DFT results

Formula, Space group, System, Method, Remark, Result
triclinic CuBa2TeO6, "P-1, #2", at 300 K, r²SCAN, -, phonon frequency at which cumulative κ_lat reaches 50% of the total 47 1/cm; phonon frequency at which cumulative κ_lat reaches 90% of the total 183 1/cm
rhombohedral ScNb3P6O24, "R3, #146", at 300 K, r²SCAN, -, phonon frequency at which cumulative κ_lat reaches 50% of the total 58 1/cm
monoclinic ScSi4B18C, "C2/m, #12", at 300 K, r²SCAN, -, phonon frequency at which cumulative κ_lat reaches 50% of the total 115 1/cm; phonon frequency at which cumulative κ_lat reaches 90% of the total 343 1/cm
monoclinic Ba4MgC4N8F2, "P2_1/c, #14", at 300 K, r²SCAN, -, phonon frequency at which cumulative κ_lat reaches 50% of the total 39 1/cm; phonon frequency at which cumulative κ_lat reaches 90% of the total 115 1/cm
tetragonal AlAgGeSe4, "I-4, #82", at 600 K, r2SCAN+rVV10, -, phonon frequency at which cumulative κ_lat reaches 50% of the total 24 1/cm; phonon frequency at which cumulative κ_lat reaches 90% of the total 72 1/cm
BaYAgTe2Se, Cmcm, at 300 K, r2SCAN+rVV10, -, phonon frequency at which cumulative κ_lat reaches 50% of the total 33 1/cm; phonon frequency at which cumulative κ_lat reaches 90% of the total 90 1/cm
trigonal calcium magnesium bismuth arsenide (CaMg2BiAs), "P3m1, #156", at 300 K, r2SCAN+rVV10, -, phonon frequency at which cumulative κ_lat reaches 50% of the total 41 1/cm; phonon frequency at which cumulative κ_lat reaches 90% of the total 116 1/cm
monoclinic barium aluminum titanium oxide (Ba3Al10TiO20), "C2/m, #12", at 600 K, r²SCAN, -, phonon frequency at which cumulative κ_lat reaches 50% of the total 54 1/cm; phonon frequency at which cumulative κ_lat reaches 90% of the total 395 1/cm
orthorhombic strontium magnesium bismuth antimonide (Sr2MgBiSb), "Cmc2_1, #36", at 600 K, r2SCAN+rVV10, -, phonon frequency at which cumulative κ_lat reaches 50% of the total 32 1/cm; phonon frequency at which cumulative κ_lat reaches 90% of the total 81 1/cm
orthorhombic RuOCl2, "Immm, #71", at 600 K, r2SCAN+rVV10, "These force constants put the top of the spectrum at 860 cm⁻¹, where frozen waves give 912, so the fit is doubtful", phonon frequency at which cumulative κ_lat reaches 50% of the total 97 1/cm; phonon frequency at which cumulative κ_lat reaches 90% of the total 348 1/cm
orthorhombic calcium titanium oxide (Ca2TiO4), "Pnma, #62", at 300 K, r²SCAN, -, phonon frequency at which cumulative κ_lat reaches 50% of the total 71 1/cm; phonon frequency at which cumulative κ_lat reaches 90% of the total 171 1/cm
SrInAs, Pnma, at 300 K, r2SCAN+rVV10, -, phonon frequency at which cumulative κ_lat reaches 50% of the total 39 1/cm; phonon frequency at which cumulative κ_lat reaches 90% of the total 93 1/cm